DFT results

formula; symmetry; system; functional; remark; defect's deepest level by HSE06, from the nearer band edge [eV]; dopant donor level below the conduction-band bottom, by HSE06 [eV]
CaS₂Sr; P4/mmm; chlorine at the sulfur position (ClS); a hydrogen-like model (on r²SCAN+rVV10's band mass); a hydrogen-like estimate; 0.04; 0.04